Simulation summary

According to r2SCAN meta-GGA, Rb2Ni3S4 (space group Fmmm) has a unit cell volume of 804.2 Å³ and a number of formula units Z of 4. At the rev-vdW-DF2 level, trigonal Hf2Zr2SSe7 (space group P3m1, #156) shows a volume of the conventional unit cell (12 atoms) of 295.9 Å³. According to optB88-vdW, hexagonal HfSe (space group P63/mmc, #194) has a cell volume (Z = 2) of 77.78 Å³. According to PET-OMat-S (machine-learned potential), tetragonal bismuth (Bi) (space group P4/nmm, #129) has a volume of the conventional unit cell of 70.27 Å³, a number of atoms in the cell of 2 and a volume per atom of 35.14 Å³.